formula  functional  remark  result
β-In2S3(001)/cubic AgCl(100)  r2SCAN+rVV10  -  W_sep 0.795 J m⁻²; shortest interatomic distance across the interface 2.56 Å; interface dipole -0.00438 eV
orthorhombic AgCuS(001)/ε-GaSe(0001)  r2SCAN+rVV10  -  W_sep 0.35 J m⁻²; shortest interatomic distance across the interface 2.73 Å; interface dipole 1.22 eV
cubic MgPd(111)/wurtz-stannite Cu2HgSiSe4(010)  r2SCAN+rVV10  this method failed a lab check: work of separation  W_sep 1.31 J m⁻²
Fm-3m HfN(100) on P63/mmc Sr(10-10)  r2SCAN+rVV10  -  W_sep 0.922 J m⁻²; shortest interatomic distance across the interface 2.81 Å; work function difference (film minus the substrate) -0.428 eV
rock-salt MgO(100)/cubic MgAl2O4(100)  r2SCAN+rVV10  -  W_sep 0.350 J m⁻²; shortest interatomic distance across the interface 1.86 Å; interface dipole -0.936 eV
orthorhombic HfSi(001)/tetragonal AlInAs2(100) [zincblende (110)]  r2SCAN+rVV10  this method failed a lab check: work of separation  W_sep 1.48 J m⁻²
hexagonal TiB2(10-11)/antiperovskite Ti3InN(110)  r2SCAN+rVV10  -  W_sep 4.70 J m⁻²; shortest interatomic distance across the interface 2.14 Å; work function difference (film minus the substrate) 1.12 eV
cubic SrO(100)/monoclinic V2O5(001)  r2SCAN+rVV10  -  W_sep 0.605 J m⁻²; shortest interatomic distance across the interface 2.49 Å; interface dipole -3.19 eV
Pm-3m BaZrO3(110) on P21/c SrBiO3(010)  r2SCAN+rVV10  -  W_sep 2.37 J m⁻²; shortest interatomic distance across the interface 2.06 Å; interface dipole 0.103 eV
P-31c Ti3O(0001) on F-43m AlSb(111)B  r2SCAN+rVV10  this method failed a lab check: work of separation  W_sep 3.08 J m⁻²
cubic AuZn(110)/cubic BaMoO3(100)  r2SCAN+rVV10  -  W_sep 1.30 J m⁻²; shortest interatomic distance across the interface 2.34 Å; work function difference (film minus the substrate) 1.66 eV
tetragonal Sn(101)/tetragonal V5Si3(101)  r2SCAN+rVV10  -  W_sep 2.71 J m⁻²; shortest interatomic distance across the interface 2.70 Å; work function difference (film minus the substrate) 0.208 eV
hexagonal SrAs(10-10)/zinc-blende ZnTe(110)  r2SCAN+rVV10  -  W_sep 0.804 J m⁻²; shortest interatomic distance across the interface 2.43 Å; interface dipole -1.27 eV
chalcopyrite CuInTe2(103)/tetragonal AgInSe2(103)  r2SCAN+rVV10  -  W_sep 1.30 J m⁻²; shortest interatomic distance across the interface 2.40 Å; interface dipole -0.64 eV
R-3c GaF3(01-12) on I-42m Zr3GeO8(001)  r2SCAN+rVV10  -  W_sep 1.50 J m⁻²; shortest interatomic distance across the interface 1.90 Å; interface dipole 1.89 eV
Pt(001) deposited on corundum-type In2O3(11−20)  r2SCAN+rVV10  this method failed a lab check: a work of adhesion's change between two substrates  W_sep 1.77 J m⁻²; effective work of adhesion min(W_sep, 2γ_metal) 1.77 J m⁻²; contact angle (CA) 107 deg